Calculated properties

Crystal	Symmetry	Case	Functional	Result
CsVS<sub>2</sub>	C2/c, #15	300 K	r2SCAN+rVV10	lattice thermal conductivity 2.3 W/(m K); isotopically pure lattice thermal conductivity 2.3 W/(m K); lattice thermal conductivity in 100 nm grains 1.9 W/(m K); lattice thermal diffusivity 1.8 mm²/s; isochoric heat capacity 1.27 MJ/(m³ K); heat capacity weighted anharmonic linewidth percent of frequency 2.4
BiRuTe	P2<sub>1</sub>/c, #14	600 K	r2SCAN	lattice thermal conductivity 5.2 W/(m K); isotopically pure lattice thermal conductivity 5.3 W/(m K); lattice thermal conductivity in 100 nm grains 3.2 W/(m K); lattice thermal diffusivity 3.0 mm²/s; isochoric heat capacity 1.73 MJ/(m³ K); heat capacity weighted anharmonic linewidth percent of frequency 0.95
Ga<sub>3</sub>PSe<sub>3</sub>	Pmn2<sub>1</sub>, #31	300 K	r2SCAN	lattice thermal conductivity 7.4 W/(m K); isotopically pure lattice thermal conductivity 7.7 W/(m K); lattice thermal conductivity in 100 nm grains 4.4 W/(m K); lattice thermal diffusivity 4.6 mm²/s; isochoric heat capacity 1.61 MJ/(m³ K); heat capacity weighted anharmonic linewidth percent of frequency 0.90
K<sub>2</sub>B<sub>2</sub>S<sub>7</sub>	C2/c, #15	300 K	r2SCAN	lattice thermal conductivity (a) 1.3 W/(m K); lattice thermal conductivity (b) 0.73 W/(m K); lattice thermal conductivity (c) 0.96 W/(m K)